With r²SCAN, we obtain for Fe4Pt5Zn (space group P4/mmm) a volume of the unit cell (10 atoms) of 139.5 Å³. Calculations on Rb₂CaZn₂S₄ (space group C2/m) with SevenNet-0 (machine-learned potential) yield a cell volume of 465.9 Å³, a number of atoms in the cell of 18 and a volume per atom of 25.88 Å³. With CHGNet 0.3.0 (machine-learned potential), we obtain for CrN (space group I4/mmm) a unit cell volume of 36.00 Å³ and a number of formula units Z of 2. With PET-MAD-S 1.6 (machine-learned potential), we obtain for ZrPt₃Si₃Ge (space group Pm) a unit cell volume (Z = 1) of 128.9 Å³. Calculations on Sn₂Ge₃SiN₈ (space group Cm) with PET-OMAD-S (machine-learned potential) yield a cell volume of 300.9 Å³ and a number of formula units Z of 2. Calculations on BaLaCuS₂Se (space group Cmcm) with GGA-PBEsol yield a conventional cell volume (Z = 4) of 615.5 Å³ and a volume per atom of 25.65 Å³. With r²SCAN, we obtain for Ca₂TiSnO₆ (space group P4/mmm) a unit cell volume (10 atoms) of 122.2 Å³. With r²SCAN, we obtain for MoWPd₂Pt₂ (space group Pmm2) a conventional cell volume of 180.3 Å³ and a number of formula units Z of 2. Calculations on CsRbLi₂Te₂ (space group P4mm) with GGA-PBEsol yield a volume of the unit cell of 196.4 Å³ and a number of formula units Z of 1. Calculations on Ga₂NAs (space group P4̄m2) with GGA-PBE yield a volume of the conventional unit cell (Z = 1) of 68.52 Å³. With SevenNet-0 (machine-learned potential), we obtain for U₂PN₂ (space group P3̄m1) a unit cell volume (Z = 1) of 81.13 Å³ and a volume per atom of 16.23 Å³. With r²SCAN, we obtain for Y3CoAl3Si2 (space group P-62m) a conventional cell volume of 169.0 Å³, a number of formula units Z of 1 and a volume per atom of 18.78 Å³. Calculations on Ba2HfNbO6 (space group P4/mmm) with GGA-PBEsol yield a volume of the conventional unit cell of 139.7 Å³, a number of atoms in the cell of 10 and a volume per atom of 13.97 Å³. Calculations on Eu₃Fe₅O₁₂ (space group Ia3̄d) with revPBE+D3 yield a volume of the conventional unit cell (160 atoms) of 1947 Å³. With SevenNet-l3i5 (machine-learned potential), we obtain for ZrTa₄C₅ (space group R3̄m) a volume of the unit cell (hexagonal axes) of 348.0 Å³ and a number of formula units Z of 3. With GGA-PBEsol, we obtain for Sn₅Si₃ (space group P3m1) a unit cell volume of 229.6 Å³ and a number of atoms in the cell of 8. With r²SCAN, we obtain for Lu₃HfZn₂Al₆ (space group R3m) a cell volume (hexagonal axes) of 654.7 Å³ and a number of formula units Z of 3. With GAM, we obtain for BaGe₂ (space group P3̄m1) a unit-cell volume of 92.00 Å³ and a number of formula units Z of 1. With r²SCAN, we obtain for MgZn₂V₂O₈ (space group C2/m) a conventional cell volume (26 atoms) of 286.1 Å³. With r²SCAN, we obtain for Ca₄InBi (space group P4mm) a cell volume V (Z = 1) of 203.8 Å³. With r²SCAN+D3(BJ), we obtain for La4Ge2Br3Cl (space group Cm) a unit cell volume (20 atoms) of 653.2 Å³. With SevenNet-0+D3(BJ) (machine-learned potential), we obtain for Y₂TaNbO₈ (space group P1̄) a volume of the unit cell (12 atoms) of 160.0 Å³. With r²SCAN+rVV10, we obtain for LuOF (space group P4₂/mmc) a volume of the conventional unit cell (12 atoms) of 146.6 Å³. With LDA, we obtain for MgZnO₂ (space group Cm) a cell volume V of 185.0 Å³ and a number of atoms in the cell of 16.